Formula  Symmetry  Functional  Remark  Result
CdGeTeO6  P312  MACE-MPA-0 (machine-learned potential)  -  volume of the unit cell (Z = 1) 112.6 Å³
orthorhombic AuSn  Pnma, no. 62  PBEsol  -  volume of the conventional unit cell 170.8 Å³; number of formula units Z 4; volume per atom 21.34 Å³
Sc6PtGa2  Immm  r²SCAN  -  cell volume (36 atoms) 743.8 Å³; volume per atom 20.66 Å³
trigonal ScInAlN3  P3m1, no. 156  PBEsol  -  unit cell volume 64.25 Å³; number of formula units Z 1
trigonal ZnTaO3  P-31m, no. 162  HSEsol  -  unit-cell volume 153.7 Å³; number of atoms in the cell 10; volume per atom 15.37 Å³
cubic Ca3In  Fm-3m, no. 225  MACE-MPA-0 (machine-learned potential)  -  unit cell volume 510.5 Å³; number of formula units Z 4
orthorhombic CuGaSe2  Ibam, no. 72  r²SCAN+D3(BJ)  -  unit-cell volume (16 atoms) 345.1 Å³; volume per atom 21.57 Å³
rhombohedral In4NP3  R3m, no. 160  PBE  -  unit cell volume (hexagonal axes) 570.3 Å³; number of formula units Z 3; volume per atom 23.76 Å³
monoclinic Be2Al2O5  C2/m, no. 12  r²SCAN0  -  volume of the unit cell 138.8 Å³; number of atoms in the cell 18
L21 ScPd2Al  -  PBEsol  -  unit cell volume 250.9 Å³; number of atoms in the cell 16
trigonal RbFeO6I  P312, no. 149  PBEsol  doubtful: two programs disagree under PBEsol  volume of the unit cell 141.8 Å³; number of atoms in the cell 9
delafossite LaCuO2  R-3m  PBE0  -  cell volume (hexagonal axes, Z = 3) 217.0 Å³
Zr4SnTe10  C2/m  r²SCAN+D3(BJ)  -  unit-cell volume 937.9 Å³; number of atoms in the cell 30
cubic K3W4O12  Im-3m, no. 229  r²SCAN  -  cell volume 471.6 Å³; number of atoms in the cell 38
monoclinic SrPbTi2SnO8  Cm, no. 8  HSE06  -  volume of the conventional unit cell (26 atoms) 367.1 Å³
tetragonal CsKGa2Pb2  P4mm, no. 99  SCAN+rVV10  -  cell volume V 202.6 Å³; number of formula units Z 1
orthorhombic MgSnO3  Cmcm, no. 63  HSE06  -  conventional cell volume 215.7 Å³; number of formula units Z 4
tetragonal GeS2  I-42d, no. 122  r²SCAN  -  cell volume V 290.1 Å³; number of atoms in the cell 12
ScGa2BP4  Pm  PBE  -  unit cell volume 156.6 Å³; number of formula units Z 1
rhombohedral Ca4MgGa2  R-3m, no. 166  r²SCAN  -  unit cell volume (hexagonal axes) 601.9 Å³; number of atoms in the cell 21
cubic Ti3Ge  Pm-3n, no. 223  PBEsol  -  volume of the unit cell 123.8 Å³; number of formula units Z 2; volume per atom 15.47 Å³
triclinic Au2CSe  P1, no. 1  r²SCAN+rVV10  -  unit cell volume 1441 Å³; number of atoms in the cell 80
SnSi3C4  P3m1  GFN1-xTB (tight binding)  -  volume of the conventional unit cell (8 atoms) 94.01 Å³
monoclinic TlGaSe2  C2/c, no. 15  MS2  -  volume of the conventional unit cell 1799 Å³; number of atoms in the cell 64